{"formula": "rhombohedral Nb3 W4", "sg": "R-3m, #166", "xc": "PET-MAD-S 1.6 (machine-learned potential)", "conventional cell volume (hexagonal axes, 21 atoms) [Å³]": 353.0}
{"formula": "tetragonal As2 In5 P2 Sb1", "sg": "I-4m2, #119", "xc": "GFN1-xTB (tight binding)", "conventional cell volume (20 atoms) [Å³]": 572.2}
{"formula": "monoclinic Ag1 Au1 S1", "sg": "C2/c, #15", "xc": "r2SCAN+rVV10", "conventional cell volume [Å³]": 487.9, "number of formula units Z": 8, "volume per atom [Å³]": 20.33}
{"formula": "tetragonal Hf1 Mo1 O9 Ti1", "sg": "P4mm, #99", "xc": "PBEsol", "conventional cell volume (12 atoms) [Å³]": 178.1}